formula; space group; measured; method; remark; net magnetic moment μ [μ_B/atom]
RbCuTiTe3; C2221; -; DFT (r2SCAN); -; 0.00
lanthanum metaphosphate; C2221; -; DFT (r2SCAN); -; 0.00
K2Zn(N3)4; P-4; -; DFT (r2SCAN); -; 0.00
Mg2Mn3ReO8; C2/m; -; DFT (r2SCAN); -; 0.43
manganic sulfate; P1; -; r2SCAN+U; the magnetic order is undecided; 0.47
CdGaSiN3; Cc; -; HSEsol; -; 0.00
tetragonal BiOCl; P4/nmm; -; r2SCAN+rVV10; -; 0.00
WO2Cl2; Cc; -; HSE06+D3; -; 0.00
YScNi2; Fm-3m; -; DFT-PBE; -; 0.00
L10 NiZn; P4/mmm; -; BEEF-vdW; -; 0.00
LiLa4AgO8; Cmmm; -; DFT (r2SCAN); -; 0.00
NiMnF6; R-3; saturation moment per atom 0.569 μB (LiSbF6 type, 4.2 K, magnetization vs 1/H); r2SCAN+U; -; 0.62
Mg2Hg2Al; P3; -; DFT-PBEsol; -; 0.00
Ta2PSe2; P-3m1; -; optB86b-vdW; -; 0.00
RbNaIn2Te4; I422; -; DFT (r2SCAN); -; 0.00
cobalt bromide; I-42d; -; r2SCAN+U; -; 0.00
Ag2Hg9Sb4I8; P-4; -; DFT (r2SCAN); -; 0.00
Ta3Os3BeSi2; P-62m; -; DFT (r2SCAN); -; 0.00
PdBi; P21/c; -; DFT (r2SCAN); -; 0.00
RbRuOF4; P4/mmm; -; DFT (r2SCAN); -; 0.00
NdRu2Rh2B4; P-4; -; DFT-PBEsol; 4f moments left out; 0.00
LiLaPd2; Fm-3m; -; DFT (r2SCAN); -; 0.00
K2Hg3Te4; C222; -; HSEsol; -; 0.00
BaSn3I8; R-3m; -; r2SCAN+rVV10; -; 0.00